Computed values

SmNi₂P₂ (Fmmm, No. 69), +2% biaxial strain in the (001) plane
functional: PBEsol+DMFT
Sommerfeld constant: 4.515 mJ/(mol K²)

CaMnNiGe₂ (I4̄m2, No. 119)
functional: r2SCAN
E above hull: 28 meV atom⁻¹
energy of cohesion: 4.05 eV per atom
DOS at the Fermi level: 0.39 per eV per atom
bare electronic specific heat coefficient γ: 4.60 mJ/(mol K²)
density: 5.75 g/cc

Si-Al-Te-O glass (cation ratio Si:Al:Te = 10:7:83)
functional: r2SCAN+rVV10
remark: a learned potential made the glass
vibrational entropy (300 K): 2.73 k_B per atom
zero-point vibrational energy: 67.0 meV atom⁻¹

SrMg₄Si₃ (P4/mmm, No. 123)
functional: r2SCAN
E above hull: 0.0 meV atom⁻¹
energy of cohesion: 3.15 eV per atom
DOS at the Fermi level: 0.11 per eV per atom
bare electronic specific heat coefficient γ: 2.08 mJ/(mol K²)
density: 2.54 g/cc